Calculated properties

Formula & Space group & Functional & Pugh's ratio B/G & Longitudinal sound velocity [km/s] & Shear sound velocity [km/s] & Average acoustic velocity [km/s] & T_Debye [K] & Minimum lattice thermal conductivity κ_min [W m⁻¹ K⁻¹] \\
\hline
Ag4CdSi2S7 & Cc & DFT (r2SCAN) & 3.35 & 4.01 & 1.86 & 2.09 & 223 & 0.55 \\